DFT results

With HSE06 with spin–orbit coupling, we obtain for n-type carriers in ZnBeS2 (zinc beryllium sulfide) in Pna21, orthorhombic a maximum power factor divided by relaxation time at 300 K of 26 ×10¹⁰ W/(m K² s), a maximum power factor divided by relaxation time at 600 K of 67 ×10¹⁰ W/(m K² s) and a maximum power factor divided by relaxation time at 900 K of 100 ×10¹⁰ W/(m K² s). With EAM (force field), we obtain for MgPd5 in Cmmm a lowest q = 0 optical phonon frequency ν_opt (minus sign if imaginary) of 103.2 cm⁻¹. With r²SCAN+rVV10, we obtain for hexagonal GaTe in P63/mmc, hexagonal an elastic stiffness C11 of 80.8 GPa, an elastic stiffness C12 of 20.6 GPa, an elastic stiffness C13 of 8.4 GPa, an elastic stiffness C33 of 30.0 GPa and an elastic stiffness C44 of 8.9 GPa. Calculations on Y3PtO (yttrium platinum oxide) in Cmcm, orthorhombic with r²SCAN yield a hyperbolic window width of 0.00 eV and an avg. Im ε_inter for λ from 800 to 2500 nm of 26.